Calculated properties

Within r²SCAN, La2RuAg (P21/m) is found to have a cell volume of 212.3 Å³ and a number of formula units Z of 2.

monoclinic Mg3ZnSi4N8 (No. 5) was studied in GGA-PBEsol (remark: doubtful: it relaxed to a cell whose proportions differ from the given one's by over 8%), where its unit cell volume equals 336.6 Å³ and its number of formula units Z equals 2.

W3MoC4 (Amm2) was studied in r²SCAN, where its unit cell volume equals 166.3 Å³ and its number of atoms in the cell equals 16.

Au3AlGa2Se6 (C2/m) was studied in rMS-RPBEl, where its unit cell volume equals 576.8 Å³ and its number of atoms in the cell equals 24.

tetragonal CaAl2TiO6 (No. 121) was studied in GGA-PBE, where its unit cell volume equals 194.8 Å³, its number of formula units Z equals 2 and its volume per atom equals 9.741 Å³.

tetragonal MgZn4Se5 (No. 82) was studied in PET-OMat-S (machine-learned potential), where its unit cell volume equals 485.5 Å³ and its number of formula units Z equals 2.

monoclinic In4TeSSe2 (No. 8) was studied in PBE+D3(BJ), where its unit cell volume (16 atoms) equals 481.3 Å³.

Within r2SCAN+rVV10, orthorhombic Ca2PdH5 (No. 71) is found to have a volume of the conventional unit cell of 174.1 Å³, a number of formula units Z of 2 and a volume per atom of 10.88 Å³.